Within HSE06 hybrid DFT, CaPd2Ag4 in I4/mmm is found to have a calculated band gap of 0.00 eV.